{"formula": "orthorhombic LaYCoCu", "sg": "#38", "xc": "r2SCAN", "ε″ (interband, 3 eV)": 12, "ε″ (interband, 5 eV)": 6.5}
{"formula": "NbSbO5", "sg": "C2/c", "case": "random alloy", "xc": "r2SCAN", "volume [A^3/atom]": 12}
{"formula": "NaRhBi", "sg": "P4/nmm", "xc": "r2SCAN", "EFG tensor eigenvalue Vzz for Bi [×10²¹ V/m²]": -17.3, "EFG asymmetry parameter η at the Bi site": 0.00, "Bi NQCC (absolute value) [MHz]": 177, "highest-frequency Bi NQR line [MHz]": 29.4}
{"formula": "MnIr(112) [P4/mmm]/UN₂(110) [Fm-3m]", "xc": "r2SCAN+rVV10", "remark": "this method failed a lab check: work of separation", "work of separation W_sep [J m⁻²]": 3.26}
{"formula": "cubic Er₃Ni₆Al₂", "sg": "#229", "xc": "r2SCAN", "maximum phonon energy [meV]": 44}
{"formula": "KMn(HSO4)(SO4)·2H2O", "sg": "P1", "xc": "HSE06", "maximum absolute local magnetic moment on Mn (atomic-sphere integration) [μ_B]": 4.28}
{"formula": "a-Al₂O₃ with an Y₃Zr metal gate", "xc": "r2SCAN with HSE06 band edges", "remark": "a learned potential made the glass; doubtful", "Schottky barrier height for holes [eV]": 4.979}
{"formula": "SrNi2Rh3", "sg": "P6/mmm", "case": "(0001) surface, ending in SrNi2 over 3 Rh", "xc": "r2SCAN", "vacuum work function [eV]": 3.5}
{"formula": "AgGaSnS4", "sg": "I-4", "xc": "PET-OMAD-S (machine-learned potential)", "elastic constant C44 [GPa]": 25.07, "Poisson's ratio νH in the Hill approximation": 0.275, "longitudinal sound speed in the polycrystalline material [km/s]": 3.644, "polycrystalline shear wave velocity [km/s]": 2.031, "θD^el [K]": 235.8}
{"formula": "orthorhombic Rh₂SiBi", "sg": "#26", "xc": "r2SCAN", "ρλ along the worst axis [×10⁻¹⁶ Ω m²]": 49.3}
{"formula": "orthorhombic Ca₂Ni₂Rh₃B₄", "sg": "#69", "xc": "r2SCAN", "real part of the relative permittivity at 633 nm": -1.8, "ε2 at 633 nm": 16}
{"formula": "Sc2Fe3Ga", "sg": "R-3m", "xc": "r2SCAN", "EFG tensor eigenvalue Vzz for Sc [×10²¹ V/m²]": -0.44, "EFG asymmetry parameter η at the Sc site": 0.00, "Sc NQCC (absolute value) [MHz]": 2.35, "highest-frequency Sc NQR line [MHz]": 0.503, "EFG tensor eigenvalue Vzz for Fe [×10²¹ V/m²]": -6.07, "EFG asymmetry parameter η at the Fe site": 0.29}